Simulation summary

With DFT (r2SCAN), we obtain for orthorhombic Cu₃NiZn₂ in Pmmm a cell volume per atom of 11.8 Å³ per atom.

Calculations on tetragonal CoK₂O₁₀P₂W in P4₁2₁2 with r2SCAN+U yield a maximum local spin magnetic moment μ_spin within a sphere of 2.62 Bohr magnetons, an avg. spin splitting (VBM − 1 eV to VBM) of 0.006 eV, an average spin splitting in the lowest 1 eV of unoccupied states of 0.007 eV and an energy by which the best altermagnetic configuration is favored over the best non-altermagnetic one of 0.0 meV per magnetic atom.